Sr4In3Ga (space group Pmm2) by r²SCAN -> bulk modulus 29 GPa
La2Co3CuAs4 (space group P-4m2) by r²SCAN -> bulk modulus 115 GPa